According to PBEsol, BaMnSb2 in I4/mmm has a unit cell volume (16 atoms) of 459.5 Å³.

According to r2SCAN, Ac2MgSiN4 in P3121 has a unit cell volume (Z = 3) of 379.7 Å³ and a volume per atom of 15.82 Å³.